DFT results

HSE06 with spin-orbit coupling gives PbSnC4N2H16I4Br2 [P1] a spin splitting at the bottom of the conduction band with the HSE06 hybrid functional of 213 meV, a linear spin-splitting coefficient at the conduction band minimum (HSE06) of 2.03 eV Å, a proportion of Rashba-type spin texture at the CB edge calculated with HSE06 of 38 %, a uniaxial spin fraction at the CB edge (HSE06) of 70 %, an overall uniaxial spin fraction at the conduction band minimum in HSE06 of 53 % and a valley splitting at the valence band maximum (HSE06) of 0.000 meV.